DFT results

Formula; Space group; System; Theory; Remark; Result; expt.
silver titanium indium oxide Ag2TiInO4; No. 12; -; HISS; not the ground state; volume 13.8 Å³ per atom; -
magnesium tin selenide MgSn3Se4; No. 166; -; r2SCAN+rVV10; metallic, and in good metals electrons carry most of the heat; "bulk over shear modulus 1.90; longitudinal sound speed 4.18 km/s; transverse sound speed 2.32 km/s; mean sound speed 2.59 km/s; Debye temperature 262 K; minimum lattice thermal conductivity 0.57 W/(m K)"; -
RbScMgBr6; P312; -; MACE-MPA-0 (machine-learned potential); -; "shear modulus (Hill average) 5.10 GPa; Young's modulus (Hill average) 13.23 GPa; elastic constant C11 27.23 GPa; elastic constant C12 10.18 GPa; elastic constant C13 6.26 GPa; elastic constant C33 10.62 GPa"; -
BaNi2Al9; P6/mmm; -; r²SCAN; -; phonon energy below which half of the resistivity at 77 K lies 13 meV; -
intermetallic CePuMg2Hg4; No. 166; -; r²SCAN; -; states at the Fermi level 0.67 per eV per atom; -
Zn2SiO4; I-42m; +1% uniaxial strain along [001], other dimensions held; MACE-MPA-0 (machine-learned potential); -; "energy relative to the unstrained cell 0.498 meV/atom; uniaxial stress, positive in tension 1.237 GPa"; -
Gd2NCl3; No. 60; calculated at 300 K; r²SCAN; -; "lattice thermal conductivity 1.8 W/(m K); isotopically pure lattice thermal conductivity 1.8 W/(m K); lattice thermal conductivity in 100 nm grains 1.6 W/(m K); lattice thermal diffusivity 1.1 mm²/s; isochoric heat capacity 1.66 MJ/(m³ K); heat capacity weighted anharmonic linewidth percent of frequency 3.8"; -
Ba2Ag3Se2Te2; I4/mmm; -; WC; -; density of states within about 0.2 eV of the Fermi level 0.138 states/eV per atom; -
Cs4Ag2AsBi; No. 38; -; HSE; -; "theoretical smallest direct gap 1.403 eV; hole mass (harmonic mean over directions) 1.355 m_e"; -
magnesium indium selenide Mg3In2Se6; No. 146; (01-12) surface plane; r2SCAN+rVV10; -; surface energy 0.63 J/m²; -
BiS2; C2/m; holes; r2SCAN + SOC; The undoped crystal's own electrons and holes change the coefficient by 10 μV/K or more up to 10¹⁸ per cm³ at 900 K, and the second set's often at heavier doping and lower temperature too. Those values hang on the gap, and on giving electrons and holes the same relaxation time. r2SCAN usually makes a gap too narrow. HSE06 gives these bands a gap of 1.23 eV; "Seebeck coefficient at 600 K (doping 1e+18 per cm³) 650 μV/K; Seebeck coefficient at 600 K (doping 1e+19 per cm³) 453 μV/K; Seebeck coefficient at 600 K (doping 1e+20 per cm³) 263 μV/K; Seebeck coefficient at 600 K (doping 1e+21 per cm³) 99 μV/K"; -
ordered Hg0.25Cd0.75S; No. 215; -; r2SCAN+rVV10; -; energy of formation -0.64 eV per atom; -
Sc2OBr3; C2/m; -; r2SCAN+rVV10; -; energy of formation -2.42 eV per atom; -
rubidium protactinium plutonium selenide Rb2PaPuSe4; No. 10; -; r2SCAN+rVV10; -; "sizes of spin moments (with spin-orbit coupling, Pa) 1.15 μB; sizes of spin moments (with spin-orbit coupling, Pu) 4.89 μB; net spin moment (with spin-orbit coupling) 6.76 μB per formula unit"; -
CuSi; Immm; at 5 GPa; GGA-PBEsol; -; lowest optical phonon at the zone centre (negative if imaginary) 97.68 cm⁻¹; -
ScY2Ga2N5; R3m; on the lattice of ScIn2Ga2N5; MACE-MPA-0 (machine-learned potential); -; lowest optical phonon at the zone centre (negative if imaginary) -51.03 cm⁻¹; -
indium telluride In2Te3; No. 164; -; HSE; -; theoretical band gap with spin-orbit coupling 0.00 eV; In2Te3 (sphalerite, high-temperature, F-43m): band gap 1.0 eV (298 K, approximate)
lithium hafnium fluoride Li2HfF6; No. 162; Al-for-Hf substitution; DD-RSH-CAM; further charges may be stable; "transition level above valence band (+1/0) 1.19 eV; transition level below conduction band (+1/0) 12.93 eV; transition level above valence band (0/-1) 4.70 eV; transition level below conduction band (0/-1) 9.42 eV"; -
intermetallic Ba2Pt3AgZn4; No. 115; -; r²SCAN; -; "elastic constant (C11) 119 GPa; elastic constant (C12) 45.3 GPa; elastic constant (C13) 74.6 GPa; elastic constant (C33) 111 GPa; elastic constant (C44) 26.4 GPa; elastic constant (C66) 13.4 GPa"; -
Y2ZrRu3; Cmmm; -; r²SCAN; -; "wavelength (dip in reflectance) 450 nm; reflectance (dip in reflectance) 38 %"; -
Rb3ClBr2; No. 164; -; TPSS; -; mean electron mass 0.41 electron masses; -
CaPtP2; P2/m; -; r²SCAN; -; "mean Bader basin volume (Ca) 13.5 Å³; mean Bader basin volume (Pt) 24.6 Å³; mean Bader basin volume (P) 21.0 Å³"; -
LiHSeO3; No. 19; (001) surface plane, terminated by O over Li; r²SCAN; -; surface energy 0.36 J/m²; -
rhodium ruthenium fluoride RhRuF6; No. 149; -; r²SCAN; -; volume 11.6 Å³ per atom; -
barium manganese antimonide BaMn2Sb2; No. 139; -; revPBE; -; volume 28.1 Å³ per atom; -
Y2O2BrI; No. 99; -; evGW@r2SCAN; -; "theoretical widest gap near the Fermi level 5.698 eV; theoretical gap between filled and empty levels 5.698 eV"; -
β-Al2Te3; No. 14; -; r2SCAN+rVV10; -; "mean Bader charge (Al) 1.98 e; mean Bader charge (Te) -1.32 e"; -
intermetallic YAu4Ga2Al; No. 166; -; r²SCAN; -; "absorption of a small sphere in water (400 to 700 nm) 15 μm²/μm³; absorption of a small sphere in water (700 to 1350 nm) 3.7 μm²/μm³"; -
thallium terbium scandium telluride Tl2TbScTe4; No. 10; -; r2SCAN+rVV10 shifted to the HSE06 gap; 4f levels left out; "theoretical onset above band gap 1.21 eV; onset of direct absorption at 10 per μm 2.30 eV; direct absorption at 589 nm 2.6 per μm; efficiency of an ideal solar cell 0.5 μm thick by direct absorption 6.5 %"; -
Ca3PbF8; Pm-3m; -; GLLB-SC; -; theoretical band gap 8.34 eV; -
Y4AlGa3O12; P-1; -; GGA-PBEsol; -; "shear modulus (Hill average) 93.83 GPa; Young's modulus (Hill average) 242.7 GPa; highest zone-centre vibration of the computed cell 668.8 cm⁻¹; energy of mixing from YGaO3 and YAlO3 in the Pnma structure 3.895 meV/atom; Poisson's ratio (Hill average) 0.293; longitudinal speed of sound in a polycrystal 7.277 km/s"; -
intermetallic Ti4Pt5Zn; No. 123; -; r²SCAN; -; "electrons per atom (filled shells, Ti 3d) 2.9; band centre from the Fermi level (filled shells, Ti 3d) -2.23 eV; electrons per atom (filled shells, Pt 5d) 9.0; band centre from the Fermi level (filled shells, Pt 5d) -4.10 eV; electrons per atom (filled shells, Zn 3d) 10; band centre from the Fermi level (filled shells, Zn 3d) -7.56 eV"; -